Calculated properties

With r²SCAN, we obtain for Ga3In2Ba3 [#194] an interband ε2 (3 eV) of 15 and an interband ε2 (5 eV) of 3.9.
With HSE06, we obtain for mullite-type Al8O18B4 a theoretical band gap of 6.2 eV.
With r²SCAN, we obtain for aluminum-site europium in non-crystalline Al42.86N14.29O42.86 (averaged over sites) (remark: the same calculation in HSE06 failed its lab check in oxides; a learned potential made the glass) a transition level above valence band (+1/0) of 0.30 eV and a transition level above valence band (0/-1) of 2.25 eV.
Calculations on Ga3In5As8 [#12] (at the lattice parameters of In5Ga3Sb8) with r²SCAN yield a density of states within about 0.4 eV of the Fermi level of 0.412 states/eV per atom.
With r2SCAN+rVV10, we obtain for Mg5Se3S2 [#12] a net magnetic moment of 0.0 μB per atom.
With r²SCAN, we obtain for In3Pt3Sr [#59] a bulk modulus of 103 GPa.
Calculations on tin-site arsenic (next to 2 Si and 2 Sn) in SiSn [#1] (1 of 16 replaced) with PBEsol yield a substitution energy of 0.0 eV.
With r²SCAN, we obtain for Cu3Pt2Ni2 [#12] a shear modulus of 70.9 GPa, a Young's modulus of 190 GPa, a Poisson ratio of 0.34, a density of 13.3 g/cm³, a hydrostatic bulk modulus of 202 GPa and a universal anisotropy index of 0.93.
Calculations on CrLi2Cl4 [#15] with r2SCAN + spin-orbit coupling yield an orbital moments (spins along [0.48 0 1], Cr) of -0.029 μB.
With r²SCAN, we obtain for Cs3RhF6 [C2/m] a shortest distance from Rh to its first shell of neighbours of 1.994 Å and a longest distance from Rh to its first shell of neighbours of 1.996 Å.
With r²SCAN, we obtain for AuV4GeC2 [#187] a permittivity at 633 nm (ε1) of -4.4 and a permittivity at 633 nm (ε2) of 25.
Calculations on the (110) surface plane of ZrOSe [#198] with r²SCAN yield a surface energy of 0.7 J/m².
With r2SCAN+rVV10, we obtain for Ba2SiTe2S2 [#11] a bulk over shear modulus of 1.88, a longitudinal sound speed of 3.43 km/s, a transverse sound speed of 1.92 km/s, a mean sound speed of 2.13 km/s, a Debye temperature of 201 K and a minimum lattice thermal conductivity of 0.41 W/(m K).
Calculations on a freestanding sheet of β-tellurium monoiodide [#12] (1L nanosheet) with rVV10 yield a cleavage energy of 0.3 J/m².
Calculations on Nb5YK2O15 [#65] with r²SCAN yield an electron mass (along c) of 0.36 m_e, an electron mass (along a) of 0.55 m_e and an electron mass (along b) of 5.6 m_e.
Calculations on Cu2ScY [#123] with r²SCAN yield a nearest neighbours (Sc–Cu) of 2.90 Å and a nearest neighbours (Y–Cu) of 2.90 Å.
Calculations on TaMoVO6 [#102] with r²SCAN (remark: not the ground state) yield a formation energy of -2.6 eV per atom.
Calculations on the (010) surface plane of Fe11O12 [#2] (top layer O, then Fe4O3) with r2SCAN+U yield a theoretical gap at face of 1.19 eV.
Calculations on the (110) surface plane of MnFe2Ge [#123] with r²SCAN yield a surface energy of 2.0 J/m².
With HSE06, we obtain for a hydrogen interstitial in BeZn3Se4 [#215] a transition level above valence band (+1/-1) of 1.60 eV and a transition level below conduction band (+1/-1) of 1.38 eV.
Calculations on Te on Sb's site in YPtSb [F-43m] with HSE06 (remark: further charges may be stable) yield a transition level above valence band (+1/0) of 0.79 eV and a transition level below conduction band (+1/0) of 0.00 eV.
Calculations on AgSr2LiSb2 [#187] with PBEsol yield a mean electron effective mass of 0.30 electron masses.
Calculations on Fe4U3Ge4 [#71] with r²SCAN yield a mean energy of a set of vacancies of 1.63 eV.
Calculations on ScTiW2C3 [Cm] with r²SCAN yield an interband ε2 (0.5 eV) of 40, an interband ε2 (0.75 eV) of 25, an interband ε2 (1 eV) of 20, an interband ε2 (1.25 eV) of 23, an interband ε2 (1.5 eV) of 22 and an interband ε2 (2 eV) of 19.